## K3HfS3 (space group C2/m)
r2SCAN+rVV10 results
incompressibility: 25 GPa

## La5Fe2B6 (space group R-3m)
r2SCAN+rVV10 results
incompressibility: 64 GPa

## Zr6RhBi (space group No. 200)
DFT (r2SCAN) results
incompressibility: 112 GPa

## CaPdP (space group No. 26)
DFT (r2SCAN) results
incompressibility: 89 GPa